Calculated properties

Task: estimate the r²SCAN+rVV10 result for cubic CdMg3Se4 (space group P-43m).
Answer: unit cell volume 212.8 Å³ and number of atoms in the cell 8